Computed values

Ge$_{3}$P$_{4}$(210) (#62) | DFT-r2SCAN (remark: may be polar) | specific surface energy: 0.48 J/m²
6H-barium ruthenate(11$\bar{2}$2) | DFT-r2SCAN | specific surface energy: 1.20 J/m²